First-principles data

Task: estimate the r2SCAN meta-GGA result for Ti3Au on GaAs(110).
Answer: specific interfacial energy 0.05 J/m^2

Task: estimate the r²SCAN+rVV10 result for the hexagonal ThNi₂ (0001)/HfO₂ (100) [Pca2₁] interface.
Answer: minimum atom–atom distance between film and substrate 2.24 Å and interface dipole barrier -0.88 eV

Task: estimate the r²SCAN+rVV10 result for RbMg(NH)(NH₂) (Pnma, No. 62).
Answer: ⟨V_Bader⟩(Rb) 25.9 Å³, ⟨V_Bader⟩(Mg) 5.6 Å³, ⟨V_Bader⟩(N) 20.9 Å³ and ⟨V_Bader⟩(H) 4.3 Å³

Task: estimate the r2SCAN meta-GGA result for Ba₇Al₄Si₉ (Fmm2, No. 42) (remark: metallic, and in good metals electrons carry most of the heat).
Answer: K/μ 1.38, speed of sound (longitudinal) 4.83 km s⁻¹, transverse sound velocity 2.93 km s⁻¹, average sound velocity 3.24 km s⁻¹, Debye temperature θD 317 K and minimum lattice thermal conductivity κ_min 0.64 W/(m·K)

Q: What does HSE06 hybrid DFT give for La3CoSiS7 (P63)?
A: The computed Eg (direct) is 1.60 eV.

Q: What does r2SCAN meta-GGA give for Cu4In3AlSe8 (P1) (remark: without LO-TO splitting)?
A: The highest Γ-point phonon frequency is 346 cm-1.

Q: What does r2SCAN meta-GGA give for Ti3TaC2 (R-3m)?
A: The CIE L* is 75, the CIELAB a* is 1, the CIE 1976 b* coordinate is 5 and the CIELAB chroma is 5.

Q: What does r2SCAN meta-GGA give for HfCo₂Zn (P4/mmm, No. 123)?
A: The bare Drude plasma energy is 1.57 eV, the minimum unscreened plasma energy over polarizations is 1.44 eV, the lowest plasmon energy ħω_pl is 15.49 eV, the solar absorptance of an opaque sample is 44 %, the luminous transmittance T_lum for a 10 nm thin film is 19 % and the spectral extent of optical hyperbolicity is 0.00 eV.

Task: estimate the DFT-LDA result for NaLiAl₂Te₄ (I4̄, No. 82).
Answer: volume 30.8 Å3/atom

Q: What does DFT-LDA give for Pb₂HgSSe₂ (P3m1, No. 156)?
A: The directional harmonic mean hole mass ⟨1/mh*⟩⁻¹ is 0.543 m₀.

Q: What does r2SCAN meta-GGA give for Pd₃Cu₂Ag (P4/mmm, No. 123)?
A: The K0 is 160 GPa.

Q: What does r2SCAN meta-GGA give for BaYPt₁₀ (Pmmm, No. 47)?
A: The spectral extent of optical hyperbolicity is 0.00 eV and the avg. Im ε_inter for λ from 800 to 2500 nm is 46.

Task: estimate the r2SCAN meta-GGA result for Li2PtAl2 (I4/mmm).
Answer: shear modulus G 22 GPa and Young's modulus 59 GPa

Q: What does HSE06 hybrid DFT give for Ni on Mg's site in Ag2MgGeS4 (I-4)?
A: The (0/−1) defect level above the top of the valence band is 1.96 eV and the (0/−1) defect level below the bottom of the conduction band is 0.46 eV.

Task: estimate the HSE06 hybrid DFT result for Lu₂RuO₅ (C2/m, No. 12).
Answer: site magnetic moment (max.) 0.86 μB and magnetization 0.00 T

Task: estimate the r²SCAN+U result for Sr₃Mn₂ScO₉ (P3̄m1, No. 164).
Answer: d ln M/d ln V 0.24 and bulk modulus 167 GPa

Q: What does r2SCAN meta-GGA give for wurtz-stannite Cu₂CdSiSe₄?
A: The ⟨q_Bader⟩(Cu) is 0.42 e, the ⟨q_Bader⟩(Cd) is 0.82 e, the ⟨q_Bader⟩(Si) is 2.11 e and the ⟨q_Bader⟩(Se) is -0.94 e.

Task: estimate the GGA-PBEsol result for CaCo₂Sn₇ (I4/mmm, No. 139).
Answer: K0 75 GPa

Task: estimate the HSE06 with spin–orbit coupling result for GaP/In0.3125Ga0.6875P on AlP0.9375Sb0.0625(001).
Answer: band offset CBM(In₀.₃₁₂₅Ga₀.₆₈₇₅P) − CBM(GaP) 0.129 eV, band offset VBM(GaP) − VBM(In₀.₃₁₂₅Ga₀.₆₈₇₅P) -0.0357 eV, computed band gap Eg of GaP 2.02 eV and computed band gap Eg of In₀.₃₁₂₅Ga₀.₆₈₇₅P 2.11 eV

Q: What does r2SCAN meta-GGA give for Y₂PdZn₃ (Pmm2, No. 25)?
A: The CIE L* is 87, the CIELAB a* is -4, the CIE 1976 b* coordinate is 20 and the CIELAB chroma is 20.

Task: estimate the r²SCAN+rVV10 result for the hexagonal TiB₂ (101̄1)/cubic Tm₂O₃ (110) interface.
Answer: minimum atom–atom distance between film and substrate 1.52 Å and interface dipole barrier 2.38 eV

Task: estimate the r2SCAN meta-GGA result for ZrCoIrGa (F4̄3m, No. 216).
Answer: shear modulus G 69.3 GPa, Young's modulus 185 GPa, negative ratio of transverse to axial strain 0.34, theoretical density 11.3 g/cm^3, bulk modulus 188 GPa and A^U 0.46

Q: What does r2SCAN meta-GGA give for a CaBe2Ge2-type SmNi₂As₂(100) slab (no spin)?
A: The vacuum work function is 4.14 eV.

Q: What does r²SCAN with HSE06 band edges give for vanadium at the titanium position in n = 2 Ruddlesden–Popper Sr₃Ti₂O₇ (in the growth that favours it most)?
A: The E_f(q = -1, EF = E_VBM) is 2.96 eV.